Ba2Mg6AgAl (R-3m) by DFT (r2SCAN) -> volume-specific absorption cross-section σ_abs/V of a small sphere in H₂O (400–700 nm) 18 μm²/μm³, volume-specific absorption cross-section σ_abs/V of a small sphere in H₂O (700–1350 nm) 4.9 μm²/μm³
RbLiZrF6 (P312) by DFT (PBEsol) -> min. optical phonon freq. at Γ (imag. as negative) 62.20 1/cm, ε∞ (isotropic average) 2.022, mean long-wavelength refractive index 1.422, refractive index difference ne − no -0.021
ZnTe, Zr diffusing interstitially, zinc-blende, q=+1, unpaired electrons: 3 by RPA+ on HSE06's orbitals (remark: The search reached its limit of time before it had tried every likely hop, so a lower path is likelier than usual; If the spin changes on the way, to 1 unpaired electrons, the barrier in r2SCAN could be as low as 1.38 eV; this method missed its lab check) -> migration energy barrier for 3D percolation 2.10 eV
SnSi2Te6 (C2/c) by r2SCAN+rVV10 -> per-atom electron population of the occupied Te(5p) states 4.2, centre of gravity of the occupied Te 5p states with respect to the top of the valence band -2.89 eV
Sr2MgN6C6O6 (R-3) by r2SCAN+D3(BJ)-ATM -> volume per atom 10.5 Å³/atom
RbScC2O6 (R-3) by DFT (PBEsol) -> ε∞ (isotropic average) 2.939, mean long-wavelength refractive index 1.714, refractive index difference ne − no -0.277
SrSiO3 (Pna21), at 600 K by DFT (r2SCAN) -> phonon thermal conductivity (κph) 2.0 W/m·K, monoisotopic lattice thermal conductivity 2.0 W/m·K, κph with boundary scattering for 100 nm grains 1.7 W/m·K, phonon thermal diffusivity 0.94 mm²/s, isochoric heat capacity Cv 2.14 MJ/(m³ K), heat-capacity-weighted anharmonic linewidth (% of frequency) 5.3
Ba3(CN2)2 (Immm) by DFT (r2SCAN) -> Ba 5d contribution to N(EF) in states per eV per Ba atom 0.21, C 2p contribution to N(EF) in states per eV per C atom 0.044, N 2p contribution to N(EF) in states per eV per N atom 0.023
Sb2Se2Te (R3m), Te-site Cl (Cl_{Te}), site fraction 1/7 by HSE06+D3(BJ) -> calculated width of the largest electronic gap close to EF 0.477 eV, calculated HOMO-LUMO gap 0.000 eV
Li5Tl2 (R-3m) by DFT (r2SCAN) -> interband contribution to ε2 at 0.5 eV 60, interband contribution to ε2 at 0.75 eV 32, interband contribution to ε2 at 1 eV 23, interband contribution to ε2 at 1.25 eV 15, interband contribution to ε2 at 1.5 eV 11, interband contribution to ε2 at 2 eV 6.7
Ta2NbAsP2 (Amm2), -3% uniaxial strain along [001] by hybrid DFT (HSE06) -> volume per atom 15.9 Å³/atom
MgCdZn6O8 (Pm), N substituting for O (site 5 of 8), 1 in 16 by DFT (PBEsol) -> substitution energy E_sub 4.63 eV
Mg2B24C (P-4n2) by DFT (r2SCAN) -> specific heat (300 K) 0.980 J g⁻¹ K⁻¹
IrPtSn4 (P4/mmm), +1.6% (001) biaxial strain by DFT (PBEsol) -> min. optical phonon freq. at Γ (imag. as negative) 82.78 1/cm
Ta6W5Ir (Immm) by DFT (r2SCAN) -> density of states at the Fermi level 0.43 per eV per atom
As3Se2 (R-3m) by DFT (r2SCAN) -> Drude plasma frequency in the a direction 3.4 eV, c-axis plasma frequency 2.5 eV
KBaNbSe4 (P21/m) by r2SCAN+rVV10 -> electric field gradient (EFG) Vzz at potassium nuclei 0.34 ×10²¹ V/m², electric field gradient asymmetry η at the potassium nucleus 0.49, absolute value of the nuclear quadrupole coupling constant of potassium 0.501 MHz, highest nuclear quadrupole resonance frequency of potassium 0.260 MHz, electric field gradient (EFG) Vzz at barium nuclei -5.32 ×10²¹ V/m², electric field gradient asymmetry η at the barium nucleus 0.91
MgHg2Se3 (Imm2), Hg antisite on the Se site (Hg_{Se}), 4d site at (0, 0.16, 0.25), at the chemical potential limit giving the lowest defect formation energy by r2SCAN+rVV10 with HSE06 band edges -> E_form (EF at midgap) 0.68 eV
Tl3CeBi2S6 (C2/m) by hybrid DFT (HSE06) -> calculated direct band gap 1.92 eV
Zn3(AsO4)2 (P21/c), Zn-site Li (Li_{Zn}), 4e position (0.02, 0.14, 0.61), grown under conditions most conducive to this defect by r2SCAN with HSE06 band edges (remark: further charges may be stable) -> ΔEf(q = +1) with the Fermi energy at the VBM 3.06 eV, ΔEf(q = 0) with the Fermi energy at the VBM 2.12 eV, ΔEf(q = -1) with the Fermi energy at the VBM 3.13 eV
NiTa2O6 (P42/mnm) by BLYP (remark: in its own antiferromagnetic order) -> magnetic moment per atom 0.00 μB/atom
HfMn8Al3 (P3m1) by DFT (r2SCAN) -> formation energy from the elements -0.10 eV per atom
LaPdMnGe2(100) surface (I-4m2), 8.5 Å slab by HISS (remark: doubtful) -> work function φ 4.01 eV
CaGaO(BO3) (Ccc2), B vacancy (V_{B}), in the growth environment that most promotes this defect by r2SCAN with HSE06 band edges -> ΔEf(q = -3) with the Fermi energy at the VBM 15.66 eV